First-principles data

HSE06+D3 gives C20H18 in C2 a cell volume (76 atoms) of 680.4 Å³.
PET-OMat-S (machine-learned potential) gives Mg2Zn4SeTe5 in P3m1 a cell volume (12 atoms) of 361.7 Å³.
DFT (r2SCAN) predicts that HoAl3 in P63/mmc has a cell volume (8 atoms) of 153.6 Å³ and a volume per atom of 19.20 Å³.
DFT (r2SCAN) gives AgNd5Te4 in I4/m a cell volume (Z = 2) of 631.4 Å³.
DFT (r2SCAN) gives SrPdGaGe2 in I-4m2 a cell volume of 201.5 Å³ and a number of atoms in the cell of 10.
DFT (r2SCAN) gives Pb6Ca4As6O24BrCl in P-3 a cell volume of 649.4 Å³ and a number of atoms in the cell of 42.
DFT (r2SCAN) gives Hf4GeC2 in Cmcm a cell volume of 437.4 Å³ and a number of atoms in the cell of 28.
PET-OMat-S (machine-learned potential) gives AlNiCoFe in P4mm a cell volume of 47.10 Å³ and a number of formula units Z of 1.
r2SCAN+rVV10 predicts that Dy21Cs6S34Cl in C2/m has a cell volume (124 atoms) of 3385 Å³ and a volume per atom of 27.30 Å³.
DFT (r2SCAN) gives Rh5BaAs3 in Cmcm a cell volume (36 atoms) of 640.8 Å³.
DFT (PBE) gives AuPt3 in Pm-3m a cell volume (4 atoms) of 64.51 Å³ and a volume per atom of 16.13 Å³.
DFT (r2SCAN) predicts that La2Sr2Sb3 in I2_13 has a cell volume (28 atoms) of 962.4 Å³ and a volume per atom of 34.37 Å³.
r2SCAN+D3(BJ) gives Au2MgF8 in C2/m a cell volume (22 atoms) of 299.7 Å³ and a volume per atom of 13.62 Å³.
DFT (PBEsol) predicts that Ni2LaSi in R-3m has a cell volume (hexagonal axes) of 203.1 Å³, a number of atoms in the cell of 12 and a volume per atom of 16.92 Å³.
rev-vdW-DF2 gives chalcopyrite LiGaTe2 in I-42d a cell volume (16 atoms) of 480.6 Å³.
r2SCAN+rVV10 gives In2Te3 in C2/m a cell volume (20 atoms) of 713.8 Å³.